We ran r2SCAN+rVV10 on CuRb2Br3Cl (space group Immm, orthorhombic) and found that its magnetic moment is 0.87 μB/formula unit.
We ran r2SCAN+rVV10 on GaInMn2La6S14 (space group P3, trigonal) (remark: not the ground state) and found that its magnetic moment is 10.00 μB/formula unit.